## TaH3As2O9 [No. 9]
r2SCAN results
net magnetic moment: 0.00 μB per formula unit

## dolomite (calcium magnesium carbonate)
HSE06 results
total magnetic moment per formula unit: 0.00 μB

## ReO2F [No. 74]
vdW-DF-cx results
magnetic moment: 0.00 μB/formula unit

## BiMnO(AsO4) [No. 2]
r2SCAN+U results
total spin moment: 0.00 μB per formula unit

## Sr2YbOsO6 [No. 14]
r2SCAN results
net moment per formula unit: 0.00 μB

## Bi3RuSc2O9 [No. 164]
HSE06 results
remark: another spin order may be lower
total spin moment: 1.25 μB/formula unit

## GaTaF6 [No. 2]
r2SCAN results
total magnetic moment per formula unit: 2.0 μB

## Na2CrO4 [Fd-3m]
r2SCAN results
total spin moment per formula unit: 0.00 μB

## Ni5O4(AsO4)2 [No. 12]
r2SCAN results
net moment: 0.00 μB/formula unit

## Sr2CaO3 [No. 15]
r2SCAN results
magnetic moment per formula unit: 0.00 μB

## NiGeO3 [No. 148]
HSEsol results
remark: other calculations of this phase find no net moment
net magnetic moment: 2.0 μB per formula unit

## ErCuGe [No. 194]
r2SCAN results
remark: another spin order may be lower
net magnetic moment: 2.90 μB/formula unit

## Na2Cu(NO3)4 [No. 14]
r2SCAN results
magnetic moment: 1.00 μB per formula unit

## tetrataenite (NiFe)
revPBE results
total magnetization: 3.28 μB per formula unit

## K3CrF6 [No. 148]
r2SCAN+U results
magnetic moment: 3.0 μB per formula unit

## MnRh3Sb4 [No. 11]
r2SCAN+rVV10 results
total magnetic moment: 0.00 μB per formula unit

## Sr2Ni2GeN [No. 71]
r2SCAN+rVV10 results
remark: the magnetic order is undecided
net moment: 1.10 μB/formula unit

## TiMo2P [No. 121]
r2SCAN results
magnetic moment per formula unit: 0.00 μB

## Ba3Sc2O5I2 [No. 139]
r2SCAN results
total magnetization: 0.00 μB per formula unit

## NiNb8PTe8 [No. 12]
r2SCAN+rVV10 results
remark: the magnetic order is undecided
magnetic moment per formula unit: 1.46 μB

## Ni5Al6Si4 [No. 139]
r2SCAN results
magnetic moment per formula unit: 0.00 μB

## NiGe4 [P-1]
r2SCAN results
magnetic moment: 0.00 μB/formula unit

## Sm2OS2 [No. 14]
r2SCAN results
remark: 4f moments left out
total magnetization: 0.00 μB per formula unit

## Sc4N [No. 166]
r2SCAN results
remark: the magnetic order is undecided
total spin moment per formula unit: 1.72 μB